La6Ag5 (Immm) | r2SCAN | spectral reflectance R(λ) at 450 nm 47 % | spectral reflectance R(λ) at 550 nm 50 % | spectral reflectance R(λ) at 633 nm 58 % | spectral reflectance R(λ) at 650 nm 59 %